DFT results

## Sn5STe4 (C2/m)
PBEsol results
volume of the conventional unit cell: 585.5 Å³
number of atoms in the cell: 20

## GaAs (P4_2/mnm)
PET-OMat-S (machine-learned potential) results
conventional cell volume: 201.4 Å³
number of atoms in the cell: 8
volume per atom: 25.17 Å³

## In3AlSb4 (R3m)
PBEsol results
unit cell volume (hexagonal axes): 796.8 Å³
number of formula units Z: 3

## MgRh2ZnGa2 (P-3m1)
BEEF-vdW results
conventional cell volume: 90.76 Å³
number of atoms in the cell: 6

## In3Ga3Sb5As (Pm)
PBEsol results
cell volume V: 770.8 Å³
number of formula units Z: 2

## NbWMoNi (F-43m)
MACE-MPA-0 (machine-learned potential) results
unit cell volume: 243.1 Å³
number of atoms in the cell: 16

## Y2S3 (C2/m)
TM results
unit cell volume (20 atoms): 505.0 Å³
volume per atom: 25.25 Å³

## PbZnSSe (R3m)
PBEsol results
conventional cell volume (hexagonal axes): 331.8 Å³
number of formula units Z: 3

## Ca3AgSn2 (Pnma)
r2SCAN results
cell volume V (Z = 4): 683.5 Å³

## Mg2Ni3Ge (R-3m)
r2SCAN results
unit-cell volume (hexagonal axes): 241.9 Å³
number of atoms in the cell: 18

## SrAu2SnSe4 (I222)
rev-vdW-DF2 results
volume of the unit cell (Z = 2): 446.2 Å³

## RbN3 (R-3m)
PET-MAD-S 1.6 (machine-learned potential) results
conventional cell volume (hexagonal axes, Z = 3): 284.2 Å³